Q: What does GGA-PBEsol give for tetragonal magnesium zinc selenide MgZnSe2 (P-4m2, No. 115)?
A: The mean linear thermal expansion coefficient at 300 K is 5.719 10⁻⁶/K, the mean Grüneisen parameter at 300 K is 0.600, the heat capacity at constant pressure at 300 K is 93.52 J/(mol K) and the entropy at 298.15 K is 139.48 J/(mol K).

Q: What does a learned potential, harmonic, at constant volume, on a structure that the potential relaxed and DFT didn't give for potarite (PdHg) (P4/mmm)?
A: The harmonic heat capacity at 298 K by a learned potential is 48.6 J/(mol K).